Computed values

| Compound | Symmetry | Theory | Result |
|---|---|---|---|
| tetragonal TiBa2S2Te2 | I4/mmm | SevenNet-l3i5 (machine-learned potential) | conventional cell volume 421.6 Å³; number of atoms in the cell 14; volume per atom 30.11 Å³ |
| orthorhombic La3Si3F2 | Cmcm | r2SCAN+rVV10 | conventional cell volume (Z = 4) 664.3 Å³ |
| hexagonal CaCuP | P-62m | PET-OMAD-S+D3(BJ) (machine-learned potential) | conventional cell volume 143.3 Å³; number of formula units Z 3 |
| Sn2H6Cl5SeTa | Cmc21 | rVV10 | conventional cell volume 1269 Å³; number of atoms in the cell 60 |
| monoclinic Fe5CaO7 | P2_1/m | r2SCAN+U | conventional cell volume 559.0 Å³; number of formula units Z 4 |
| tetragonal tin dioxide (SnO2) | P4_2/nmc | rigid-ion Morse (force field) | conventional cell volume (Z = 2) 70.58 Å³ |
| Ba4GeP4 | P42/nmc | r2SCAN+rVV10 | conventional cell volume (18 atoms) 562.3 Å³; volume per atom 31.24 Å³ |
| monoclinic ZnRhTi | C2/c | SG4 | conventional cell volume 170.2 Å³; number of atoms in the cell 12 |